Simulation summary

| compound | symmetry | method | result |
|---|---|---|---|
| Mo2SbS2 | P21/m, #11 | r²SCAN | unscreened Drude plasma energy 2.69 eV; minimum unscreened ħω_p over polarizations 1.30 eV; lowest plasmon excitation energy 21.70 eV; solar absorptance of an opaque sample 59 %; daylight transmittance of a 10 nm film 32 %; energy width ΔE of the hyperbolic window 0.25 eV |
| Sr3CuAu intermetallic | C2/m, #12 | r²SCAN | unscreened Drude plasma energy 2.56 eV; minimum unscreened ħω_p over polarizations 2.24 eV; lowest plasmon excitation energy 8.04 eV; plasmonic figure of merit −ε′/ε″ at 633 nm 1.0; solar absorptance of an opaque sample 35 %; daylight transmittance of a 10 nm film 52 % |
| hcp Mg | P63/mmc | r²SCAN | unscreened Drude plasma energy 7.38 eV; minimum unscreened ħω_p over polarizations 7.17 eV; lowest plasmon excitation energy 10.98 eV; plasmonic figure of merit −ε′/ε″ at 633 nm 4.0; solar absorptance of an opaque sample 10 %; daylight transmittance of a 10 nm film 25 % |
| Ba2Au3Zn4Ga intermetallic | P-4m2, #115 | r²SCAN | unscreened Drude plasma energy 4.11 eV; minimum unscreened ħω_p over polarizations 2.95 eV; lowest plasmon excitation energy 9.44 eV; plasmonic figure of merit −ε′/ε″ at 633 nm 0.65; solar absorptance of an opaque sample 32 %; daylight transmittance of a 10 nm film 26 % |
| Zr2NiSi | P21/m | r²SCAN | unscreened Drude plasma energy 3.31 eV; minimum unscreened ħω_p over polarizations 2.74 eV; lowest plasmon excitation energy 16.99 eV; plasmonic figure of merit −ε′/ε″ at 633 nm 0.06; solar absorptance of an opaque sample 45 %; daylight transmittance of a 10 nm film 33 % |
| AuTa2Se6 (gold tantalum selenide) | C2/m, #12 | r2SCAN+rVV10 | unscreened Drude plasma energy 2.02 eV; minimum unscreened ħω_p over polarizations 0.66 eV; lowest plasmon excitation energy 20.23 eV; solar absorptance of an opaque sample 63 %; daylight transmittance of a 10 nm film 37 %; energy width ΔE of the hyperbolic window 0.48 eV |
| Zr4RhAg intermetallic | P4/mmm, #123 | r²SCAN | unscreened Drude plasma energy 3.62 eV; minimum unscreened ħω_p over polarizations 2.70 eV; lowest plasmon excitation energy 12.70 eV; plasmonic figure of merit −ε′/ε″ at 633 nm 0.01; solar absorptance of an opaque sample 40 %; daylight transmittance of a 10 nm film 18 % |
| Ba4SrInGa5 | P-6m2 | r²SCAN | unscreened Drude plasma energy 2.37 eV; minimum unscreened ħω_p over polarizations 2.01 eV; lowest plasmon excitation energy 10.06 eV; solar absorptance of an opaque sample 48 %; daylight transmittance of a 10 nm film 28 %; energy width ΔE of the hyperbolic window 0.00 eV |
| Mg2RuRhAs2 (magnesium ruthenium rhodium arsenide) | Ibam, #72 | r²SCAN | unscreened Drude plasma energy 2.75 eV; minimum unscreened ħω_p over polarizations 2.64 eV; lowest plasmon excitation energy 18.61 eV; solar absorptance of an opaque sample 54 %; daylight transmittance of a 10 nm film 36 %; energy width ΔE of the hyperbolic window 0.00 eV |
| LaEu2SnN (lanthanum europium tin nitride) | P4/mmm, #123 | r2SCAN+rVV10 | unscreened Drude plasma energy 0.91 eV; minimum unscreened ħω_p over polarizations 0.78 eV; lowest plasmon excitation energy 11.36 eV; solar absorptance of an opaque sample 58 %; daylight transmittance of a 10 nm film 36 %; energy width ΔE of the hyperbolic window 0.00 eV |
| Ba4ZnNb3O12 (barium zinc niobium oxide) | Im-3m, #229 | r²SCAN | unscreened Drude plasma energy 1.60 eV; lowest plasmon excitation energy 0.76 eV; transparency window width above the plasmon energy 0.47 eV; solar absorptance of an opaque sample 84 %; daylight transmittance of a 10 nm film 95 %; average imaginary part of the interband relative permittivity (800–2500 nm) 0.49 |
| SrPd12B6 (strontium palladium boride) | R-3m, #166 | r²SCAN | unscreened Drude plasma energy 3.46 eV; plasmonic figure of merit −ε′/ε″ at 633 nm 0.19; solar absorptance of an opaque sample 41 %; daylight transmittance of a 10 nm film 28 %; energy width ΔE of the hyperbolic window 0.00 eV; average imaginary part of the interband relative permittivity (800–2500 nm) 38 |